Simulation summary

Sr2Ca2Mg (space group I4/mmm); r2SCAN; bare conduction-electron plasma energy E_p: 3.61 eV; smallest eigenvalue of the unscreened plasma frequency tensor: 3.54 eV; plasmonic quality factor −ε_1/ε_2 at 633 nm: 1.4; absorptance averaged over the solar spectrum in the opaque limit: 30 %; luminous transmittance of a 10 nm thick film: 62 %